Computed values

[r²SCAN shifted to the HSE06 gap + spin-orbit coupling] Ag2PbSeS in I4cm: zero-frequency electronic refractive index = 3.60, optical permittivity ε_opt = 12.9, refractive index n (λ = 589 nm) = 4.09, birefringence Δn at long wavelengths = 0.658, optical birefringence at 589 nm = 0.457, threshold energy for direct absorption of 1 per micrometer = 0.83 eV
[r²SCAN shifted to the HSE06 gap] TlCuZrS3 in Cmcm: zero-frequency electronic refractive index = 2.94, optical permittivity ε_opt = 8.63, refractive index n (λ = 589 nm) = 3.33, birefringence Δn at long wavelengths = 0.258, optical birefringence at 589 nm = 0.386, threshold energy for direct absorption of 1 per micrometer = 1.73 eV
[r²SCAN+rVV10 shifted to the HSE06 gap] BeBr2 in Ibam: zero-frequency electronic refractive index = 1.79, optical permittivity ε_opt = 3.20, refractive index n (λ = 589 nm) = 1.81, birefringence Δn at long wavelengths = 0.056, optical birefringence at 589 nm = 0.059, Abbe number = 43
[r²SCAN+U shifted to the HSE06 gap] KBaFeF6 in P312: zero-frequency electronic refractive index = 1.45, optical permittivity ε_opt = 2.11, refractive index n (λ = 589 nm) = 1.46, birefringence Δn at long wavelengths = 0.009, optical birefringence at 589 nm = 0.009, Abbe number = 58
[r²SCAN+U+rVV10 shifted to the HSE06 gap] Li2Mn2Cl7 in C2/m: zero-frequency electronic refractive index = 2.38, optical permittivity ε_opt = 5.67, birefringence Δn at long wavelengths = 1.283, optical birefringence at 589 nm = 1.352, threshold energy for direct absorption of 1 per micrometer = 0.99 eV, calculated onset energy in excess of the band gap E_g = 0.00 eV
[r²SCAN shifted to the HSE06 gap] RbNbSi3O9 in P-6c2: zero-frequency electronic refractive index = 1.69, optical permittivity ε_opt = 2.87, refractive index n (λ = 589 nm) = 1.72, birefringence Δn at long wavelengths = 0.039, optical birefringence at 589 nm = 0.046, Abbe number = 37
[r²SCAN shifted to the HSE06 gap] Na2HgPdF6 in P1: zero-frequency electronic refractive index = 1.60, optical permittivity ε_opt = 2.55, refractive index n (λ = 589 nm) = 1.62, birefringence Δn at long wavelengths = 0.088, optical birefringence at 589 nm = 0.093, Abbe number = 34
[r²SCAN+rVV10 shifted to the HSE06 gap] NaCaYCl6 in P-31c: zero-frequency electronic refractive index = 1.68, optical permittivity ε_opt = 2.83, refractive index n (λ = 589 nm) = 1.71, birefringence Δn at long wavelengths = 0.022, optical birefringence at 589 nm = 0.024, Abbe number = 43